Simulation summary

YSc4Mg5 (P4/mmm) was studied in r²SCAN, where its Y 4d PDOS at E_F (states/eV/Y atom) equals 1.32 and its Sc 3d PDOS at E_F (states/eV/Sc atom) equals 1.39.